Calculated properties

cubic Nb2WMo (space group Fm-3m)
functional: DFT-LDA
cell volume: 257.3 Å³
number of atoms in the cell: 16
volume per atom: 16.08 Å³